DFT results

Task: estimate the PBEsol result for Co4NiPd3 (P-6m2).
Answer: conventional cell volume 97.38 Å³ and number of formula units Z 1

Task: estimate the MACE-MPA-0 (machine-learned potential) result for AgNiMo2 (Pmm2).
Answer: cell volume (4 atoms) 59.98 Å³ and volume per atom 15.00 Å³

Q: What does r2SCAN give for Bi9AuNb4W4O36 (Pm)?
A: The unit cell volume is 743.6 Å³, the number of formula units Z is 1 and the volume per atom is 13.77 Å³.

Q: What does r2SCAN give for CaB6 (Pm-3m)?
A: The unit-cell volume is 70.80 Å³, the number of atoms in the cell is 7 and the volume per atom is 10.11 Å³.

Q: What does r2SCAN give for YTe (P63/mmc)?
A: The unit cell volume (4 atoms) is 118.6 Å³.

Task: estimate the MACE-MPA-0+D3(BJ) (machine-learned potential) result for Hf3Zr2Se10 (C2/m).
Answer: unit cell volume (30 atoms) 724.4 Å³

Task: estimate the r2SCAN result for Ca2Cu3InGe4 (P-4m2).
Answer: volume of the unit cell 186.1 Å³ and number of formula units Z 1

Q: What does r2SCAN give for CoRh4Si2 (R-3m)?
A: The unit cell volume (hexagonal axes) is 281.6 Å³ and the number of formula units Z is 3.

Q: What does rev-vdW-DF2 give for Hf4SeS3Te4 (Cm)?
A: The unit cell volume is 636.2 Å³ and the number of formula units Z is 2.

Q: What does r²SCAN+U give for FeNdBa2O6 (Fm-3m)?
A: The cell volume V (40 atoms) is 582.4 Å³ and the volume per atom is 14.56 Å³.

Task: estimate the rev-vdW-DF2 result for Pb2Tl2S3 (R-3m).
Answer: unit cell volume (hexagonal axes, Z = 3) 594.3 Å³

Q: What does PBEsol give for Li2TlAsTe4 (I-42m)?
A: The unit cell volume (16 atoms) is 466.4 Å³ and the volume per atom is 29.15 Å³.

Q: What does PBEsol give for Zn3Pb3STe5 (P3m1)?
A: The unit cell volume is 404.5 Å³ and the number of atoms in the cell is 12.

Task: estimate the PBEsol result for MnBaGe (P4/nmm) (remark: doubtful: it relaxed to a cell whose proportions differ from the given one's by over 8%).
Answer: conventional cell volume (Z = 2) 162.6 Å³

Task: estimate the MACE-MPA-0 (machine-learned potential) result for ScTiRuFe (F-43m).
Answer: conventional cell volume (Z = 4) 240.4 Å³

Q: What does r2SCAN give for Rh2RuNiLa8 (P2/m)?
A: The conventional cell volume is 391.1 Å³ and the number of atoms in the cell is 12.